{"compound": "L21 Ni2VGa", "method": "LDA", "unit-cell volume [Å³]": 181.6, "number of formula units Z": 4, "volume per atom [Å³]": 11.35}
{"compound": "SrRu2As2", "space_group": "I4/mmm", "method": "r2SCAN", "unit-cell volume (Z = 2) [Å³]": 198.6}
{"compound": "In5P2As3", "space_group": "Imm2", "method": "PBEsol", "unit-cell volume [Å³]": 541.5, "number of formula units Z": 2}
{"compound": "SnSi2Ge3", "space_group": "P3m1", "method": "GFN1-xTB (tight binding)", "unit-cell volume (Z = 1) [Å³]": 147.6}